Calculated properties

* hawleyite (CdS), at p = 4 GPa: SCAN hole effective mass m$_h$* harmonically averaged over directions 0.338 mₑ [experimental value: CdS (P63mc) at ambient pressure: hole mass 0.8 m_e (density-of-states)]
* CuAu-ordered Ga$_{0.5}$Al$_{0.5}$N: LAK hole effective mass m$_h$* harmonically averaged over directions 0.561 mₑ
* AlGa$_2$N$_3$ (I-4m2): DFT-LDA hole effective mass m$_h$* harmonically averaged over directions 0.491 mₑ
* ordered Sn$_{0.2}$Si$_{0.8}$C (P3m1): GGA-PBEsol hole effective mass m$_h$* harmonically averaged over directions 0.602 mₑ, Voigt–Reuss–Hill shear modulus 152.0 GPa, E$_{VRH}$ 363.1 GPa, C11 421.3 GPa, C12 100.1 GPa
* sphalerite (SZn), at p = 2.5 GPa: GGA-PBE hole effective mass m$_h$* harmonically averaged over directions 0.369 mₑ [experimental value: SZn (zincblende, F-43m) at ambient pressure: hole mass 0.59 m_e (300 K)]
* AlN$_2$Y (P3m1), +2% equibiaxial strain in (0001): DFT-LDA (remark: doubtful) hole effective mass m$_h$* harmonically averaged over directions 2.240 mₑ
* HInO$_2$ (Pmn2$_1$), -3.6% equibiaxial strain in (001): r²SCAN+D4 (remark: doubtful) hole effective mass m$_h$* harmonically averaged over directions 1.430 mₑ
* ordered Cd$_{0.75}$Hg$_{0.25}$S$_{0.5}$Se$_{0.5}$ (Pmm2), -0.75% equibiaxial strain in (100): GGA-PBEsol hole effective mass m$_h$* harmonically averaged over directions 0.121 mₑ, E$_{strain}$ 0.872 meV per atom, mean in-plane stress (negative in compression) -0.619 GPa